Compound; Symmetry; System; Functional; Remark; Result
orthorhombic MgSc2SnN4; No. 25; neutral Sc vacancy (VSc) (site 2 of 2), 32-atom cell; r2SCAN meta-GGA; -; "total magnetic moment per cell 2.904 μB; maximum atom-resolved spin moment 0.656 μB"
monoclinic Fr2ZnTe2; No. 15; As-on-Te substitution (AsTe), 1 in 12; DFT (PBEsol); -; "total magnetic moment per cell 1 μB; maximum atom-resolved spin moment 0.366 μB"
cubic CaF2; -; Zr-on-Ca substitution (ZrCa), 1 in 8; DFT (PBEsol); -; "total magnetic moment per cell 2 μB; maximum atom-resolved spin moment 1.051 μB"
orthorhombic Mg3V2O8; No. 64; Bi-on-Mg substitution (Bi_{Mg}) (site 2 of 2), 1 in 6; PBEsol+SOC; -; "total magnetic moment per cell 0.964 μB; maximum atom-resolved spin moment 0.400 μB; max. abs. orbital moment on a single atom 0.025 μB"
cubic LiTl2FeF6; No. 225; neutral Tl vacancy (VTl), 40-atom cell; TASK; doubtful: the moment doesn't fit the electron count, so bands are partly filled on this k-mesh; "total magnetic moment per cell 19.59 μB; maximum atom-resolved spin moment 4.366 μB"
trigonal W3VS5Se3; No. 156; neutral H interstitial (H_{i}), 36-atom cell; HSE06+D3(BJ); -; "total magnetic moment per cell 1.988 μB; maximum atom-resolved spin moment 0.640 μB"
tetragonal Ga2S2Te; No. 109; W-on-Ga substitution (WGa), 1 in 16; HSE06 hybrid DFT; doubtful: a missing or small moment may come from starting with too little spin, or none; "total magnetic moment per cell 1 μB; maximum atom-resolved spin moment 0.646 μB"
NiHgF6; R-3; Ga substituting for Hg, 1 in 4; r2SCAN meta-GGA; -; "total magnetic moment per cell 1 μB; maximum atom-resolved spin moment 0.402 μB"
monoclinic KHTeOF4; No. 4; neutral F vacancy (VF) (site 3 of 4), 32-atom cell; r²SCAN+D3(BJ); -; "total magnetic moment per cell 1 μB; maximum atom-resolved spin moment 0.161 μB"
delafossite ScCuO2; R-3m; As substituting for O, 7.14% As; optPBE-vdW; -; "total magnetic moment per cell 0.999 μB; maximum atom-resolved spin moment 0.169 μB"
cubic ZnTiF6; No. 225; neutral Ti antisite on the Zn site (TiZn), 32-atom cell; DFT (PBEsol); -; "total magnetic moment per cell 2 μB; maximum atom-resolved spin moment 0.845 μB"
tetragonal PbC4O4; No. 141; neutral C vacancy (VC) (3-fold site), 36-atom cell; PBEsol+SOC; -; "total magnetic moment per cell 2 μB; maximum atom-resolved spin moment 0.756 μB; max. abs. orbital moment on a single atom 0.002 μB"
trigonal In2Al4P5Sb; No. 156; neutral In interstitial (In_{i}), 36-atom cell; DFT (PBEsol); doubtful; "total magnetic moment per cell 0.333 μB; maximum atom-resolved spin moment 0.009 μB"
tetragonal LiBrF4; No. 82; neutral Br interstitial (Br_{i}), 48-atom cell; mTASK; doubtful; "total magnetic moment per cell 0.340 μB; maximum atom-resolved spin moment 0.181 μB"
beta-SeO2; -; Fe-on-Se substitution (FeSe) (site 2 of 2), 1 in 8; DFT-LDA; -; "total magnetic moment per cell 4 μB; maximum atom-resolved spin moment 2.884 μB"